Calculated properties

With r²SCAN with HSE06 band edges, we obtain for Nb/Ga2AsP(001) (remark: this method failed a lab check: a barrier's change between two contacts on one III–V crystal; this method failed a lab check: a barrier's change between two nitrides or other such compounds on Si or Ge) an electron barrier of 1.07 eV and a hole barrier of 0.74 eV.

Calculations on Pd3P2S8 in P-3m1, trigonal (at a temperature of 300 K) with r²SCAN+rVV10 yield a frequency below which heat is carried (50%) of 34 cm-1 and a frequency below which heat is carried (90%) of 207 cm-1.

With r²SCAN+SOC, we obtain for Sr3B6O11F2 in P21, monoclinic a valence spin splitting of 0.00 meV and a conduction spin splitting of 0.00 meV.

Calculations on Rb4LaNd3Se8 in R-3m with r²SCAN+rVV10 (remark: 4f levels left out) yield a calculated band gap of 2.26 eV.

Calculations on the point defect Sn_Zn in wurtzite ZnO (growth conditions giving the lowest defect formation energy) with r²SCAN with HSE06 band edges (remark: further charges may be stable) yield a formation energy with Fermi level at valence band top (charge +2) of -3.12 eV and a formation energy with Fermi level at valence band top (charge 0) of 1.77 eV.

Calculations on Pd4Ni in Immm, orthorhombic with PBEsol yield a bulk modulus of 204 GPa.

With r²SCAN+rVV10, we obtain for the (010) surface of Cu2CdSiTe2Se2 in Fmm2, orthorhombic (terminated by a half-occupied layer of Cu over Te) an outer atoms move out from slab middle (Cu) of -0.86 Å.

With r²SCAN+rVV10, we obtain for C20H12Cd3N2O12 in P-1, triclinic an electrons per atom (filled shells, C 2p) of 2.5, a band centre from the valence band top (filled shells, C 2p) of -5.31 eV, an electrons per atom (filled shells, O 2p) of 4.8 and a band centre from the valence band top (filled shells, O 2p) of -3.68 eV.